We ran r²SCAN on Pt14CuGe (Cmmm) and found that its magnitude of C$_{Q}$(Ge) is 25.2 MHz and its highest-frequency Ge NQR line is 3.98 MHz.
We ran r²SCAN+rVV10 on KGeAsTe$_{3}$ (P2$_{1}$/m) and found that its magnitude of C$_{Q}$(Ge) is 28.6 MHz, its highest-frequency Ge NQR line is 4.76 MHz, its V$_{zz}$(As) is -2.48 ×10²¹ V/m², its EFG asymmetry (As) is 0.81, its magnitude of C$_{Q}$(As) is 18.7 MHz and its highest-frequency As NQR line is 10.3 MHz.